Compound	Symmetry	Method	Net magnetic moment [μB per formula unit]
Ag3SF	C2/c, monoclinic	r²SCAN+rVV10	0.00
LaNbO4	I41/a, tetragonal	r²SCAN+rVV10	0.00
ferrous pseudobrookite (FeTi2O5)	-	GGA-PBE	0.00
K3GaTe3	P21/c, monoclinic	r²SCAN+rVV10	0.00
Fr3EuF6	R-3m, rhombohedral	r²SCAN	6.0
MnIrSi	Pnma, orthorhombic	r²SCAN	0.00
NbCo2Sn	Fm-3m	r²SCAN	2.99
Tl5AsS4	Cm, monoclinic	GGA-PBEsol	0.00